BaNiIr2 (No. 160) was studied in r²SCAN, where its Drude plasma frequency equals 3.34 eV, its Fermi-surface rms average of vF equals 3.77 ×10⁵ m/s, its ρ0 × λ equals 21.1 ×10⁻¹⁶ Ω m², its ωp,min equals 0.71 eV, its maximum plasma energy ħω_p equals 4.06 eV and its resistivity × MFP along the best axis equals 14.2 ×10⁻¹⁶ Ω m².
CsNaSe (P-6m2) was studied in GGA-PBEsol, where its hole effective mass (harmonic mean over directions) equals 0.646 m_e, its Hill-averaged shear modulus GH equals 9.11 GPa, its VRH Young's modulus equals 23.38 GPa, its elastic stiffness coefficient c11 equals 39.16 GPa and its elastic stiffness coefficient c12 equals 20.04 GPa.
Within r2SCAN with HSE06 band edges, F at the O position in BaPd(PO4)2 (No. 12) (on the 4i (0.32, 0, 0.88) site) (remark: further charges may be stable) is found to have a zero-phonon line (ZPL) for hole capture at q = 0 of 1.55 eV, a lattice relaxation energy for hole capture by the 0 charge state of 0.64 eV, an avg. phonon energy (h⁺ capture at q = 0) of 71 meV, a lower-bound estimate of the Huang–Rhys parameter S for hole trapping in charge state 0 of 9.0, a crossing-point barrier for nonradiative multiphonon hole capture by the center in charge state 0 of 0.33 eV and a PL peak position for radiative hole capture by the 0 charge state of 0.91 eV.
Nb2Rh2GaBi (I-42d) was studied in r²SCAN, where its E_hull equals 49 meV atom⁻¹, its cohesive energy per atom equals 5.24 eV per atom, its density ρ equals 9.68 g/cm3 and its ΔHf (incl. SOC) equals -0.408 eV per atom.